Computed values

## AlB2P3 [P3m1]
r2SCAN+D3(BJ)-ATM results
cell volume (Z = 1): 85.84 Å³

## MoPtNiAl3 [Amm2]
PBEsol results
cell volume (Z = 2): 164.7 Å³
volume per atom: 13.72 Å³

## MgAl2GeN4 [I-42m]
r2SCAN results
cell volume (16 atoms): 176.4 Å³

## hcp lanthanum
PET-OMat-S (machine-learned potential) results
cell volume: 75.28 Å³
number of atoms in the cell: 2
volume per atom: 37.64 Å³

## MgCuAs [P63/mmc]
vdW-DF3-opt1 results
cell volume (Z = 2): 101.4 Å³

## AgP8I [Pc]
r2SCAN results
cell volume (20 atoms): 534.4 Å³

## Rb4Hf2(O2)F10 [C2/m]
r2SCAN+rVV10 results
cell volume: 565.9 Å³
number of formula units Z: 2

## CsNaTe [Pnma]
r2SCAN+rVV10 results
cell volume: 453.7 Å³
number of atoms in the cell: 12
volume per atom: 37.81 Å³